Simulation summary

Calculations on hexagonal La6IrSn2 [#189] with DFT (r2SCAN) yield a NN La–Ir separation of 3.00 Å and a NN La–Sn separation of 3.39 Å. With DFT (r2SCAN), we obtain for orthorhombic SrAuGa4 [#63] a NN Au–Ga separation of 2.55 Å, a closest Ga–Ga contact distance of 2.69 Å and a NN Sr–Ga separation of 2.98 Å. With DFT (r2SCAN), we obtain for tetragonal LaZnAl2Si [#107] a NN Zn–Si separation of 2.45 Å, a NN Zn–Al separation of 2.54 Å and a NN La–Si separation of 3.22 Å. With DFT (r2SCAN), we obtain for rhombohedral Ni3Rh3Pt [#148] a closest Ni–Ni contact distance of 2.55 Å, a NN Ni–Rh separation of 2.57 Å and a NN Ni–Pt separation of 2.58 Å. Calculations on SrPdAs [I41md] with DFT (r2SCAN) yield a NN Pd–As separation of 2.49 Å and a NN Sr–As separation of 3.30 Å. With DFT (r2SCAN), we obtain for cubic NiCuGaAl [#216] a NN Cu–Ga separation of 2.52 Å, a NN Ni–Al separation of 2.52 Å and a NN Ni–Ga separation of 2.52 Å. Calculations on tetragonal CrMn2GaC [#123] with DFT (r2SCAN) yield a NN Cr–C separation of 1.94 Å, a NN Mn–C separation of 1.98 Å and a NN Mn–Ga separation of 2.77 Å. Calculations on BaSrMgS3 [Pnma] with r2SCAN+rVV10 yield a NN Mg–S separation of 2.42 Å, a NN Sr–S separation of 2.94 Å and a NN Ba–S separation of 3.15 Å. With r2SCAN+rVV10, we obtain for rhombohedral Y8C3S [#166] a NN Y–C separation of 2.48 Å and a NN Y–S separation of 2.67 Å. Calculations on Rb3IrF8 [P63mc] with DFT (r2SCAN) yield a NN Ir–F separation of 1.93 Å and a NN Rb–F separation of 2.80 Å. Calculations on orthorhombic Rb2H(BH4) [#44] with DFT (r2SCAN) yield a NN B–H separation of 1.22 Å and a NN Rb–H separation of 2.81 Å. With DFT (r2SCAN), we obtain for orthorhombic SrLaSn2 [#26] a closest Sn–Sn contact distance of 2.97 Å, a NN Sr–Sn separation of 3.32 Å and a NN La–Sn separation of 3.38 Å. With r2SCAN+rVV10, we obtain for tetragonal Ba2Ag3InSb4 [#115] a NN Ag–Sb separation of 2.74 Å, a NN In–Sb separation of 2.93 Å and a NN Ba–Sb separation of 3.69 Å. Calculations on rhombohedral MgSn2As2 [#166] with r2SCAN+rVV10 yield a NN Sn–As separation of 2.76 Å and a NN Mg–As separation of 2.83 Å. With r2SCAN+rVV10, we obtain for monoclinic C6H12F6O8S4Sr [#15] a NN H–C separation of 1.09 Å, a NN C–F separation of 1.33 Å, a NN O–S separation of 1.45 Å and a NN Sr–O separation of 2.57 Å. Calculations on hexagonal Rb5AuP2 [#194] with r2SCAN+rVV10 yield a NN Au–P separation of 2.39 Å, a NN Rb–P separation of 3.33 Å and a NN Rb–Au separation of 3.38 Å. Calculations on Y3Co2Au [P4/mmm] with DFT (r2SCAN) yield a NN Y–Co separation of 2.92 Å and a NN Y–Au separation of 3.09 Å. With DFT (r2SCAN), we obtain for Au3P11 [Cm] a closest P–P contact distance of 2.19 Å and a NN Au–P separation of 2.36 Å. With r2SCAN+rVV10, we obtain for TaP2NCl12 [C2/c] a NN P–N separation of 1.55 Å, a NN P–Cl separation of 1.96 Å and a NN Ta–Cl separation of 2.35 Å. Calculations on monoclinic Mg2AgGaAl [#11] with DFT (r2SCAN) yield a NN Ag–Al separation of 2.56 Å, a NN Ga–Al separation of 2.64 Å and a NN Mg–Ag separation of 2.82 Å. Calculations on SrAgAuZn [R3m] with DFT (r2SCAN) yield a NN Au–Zn separation of 2.67 Å, a NN Ag–Zn separation of 2.71 Å and a NN Sr–Ag separation of 3.21 Å. With DFT (r2SCAN), we obtain for rhombohedral Cm6WO12 [#148] a NN W–O separation of 1.94 Å and a shortest Cm–O bond length of 2.27 Å. With r2SCAN+rVV10, we obtain for orthorhombic Rb5BiO4F2 [#38] a NN Bi–O separation of 2.00 Å, a NN Rb–O separation of 2.70 Å and a NN Rb–F separation of 2.73 Å. Calculations on hexagonal ScGa3 [#194] with DFT (r2SCAN) yield a closest Ga–Ga contact distance of 2.74 Å and a NN Sc–Ga separation of 2.90 Å. Calculations on rhombohedral YSc2Au4In [#166] with DFT (r2SCAN) yield a NN Sc–Au separation of 2.83 Å, a NN Au–In separation of 2.89 Å and a NN Y–Au separation of 2.98 Å. With DFT (r2SCAN), we obtain for Hf4AgSi4 [C2/m] a closest Si–Si contact distance of 2.37 Å, a NN Ag–Si separation of 2.50 Å and a NN Hf–Si separation of 2.67 Å. Calculations on triclinic Cu2ZnSnSeS3 [#1] with DFT (r2SCAN) yield a NN Cu–S separation of 2.29 Å, a NN Zn–S separation of 2.34 Å, a NN Cu–Se separation of 2.44 Å and a NN Sn–S separation of 2.45 Å. Calculations on triclinic C12H26Cl2N2O2 [#2] with r2SCAN+rVV10 yield a NN H–O separation of 0.98 Å, a NN H–N separation of 1.03 Å, a NN C–H separation of 1.09 Å and a NN H–Cl separation of 2.04 Å. Calculations on triclinic Zn2Fe(PO4)2 [#2] with r2SCAN+U yield a NN P–O separation of 1.50 Å, a NN Zn–O separation of 1.88 Å and a NN Fe–O separation of 2.15 Å. With r2SCAN+U+rVV10, we obtain for orthorhombic CdCoBr4 [#20] a NN Co–Br separation of 2.42 Å and a NN Cd–Br separation of 2.59 Å. With r2SCAN+rVV10, we obtain for KTlWS4 [P21/m] a NN W–S separation of 2.19 Å, a NN K–S separation of 3.13 Å and a NN Tl–S separation of 3.22 Å. With r2SCAN+rVV10, we obtain for C28H30N4NiO8 [P-1] a NN N–Ni separation of 2.06 Å.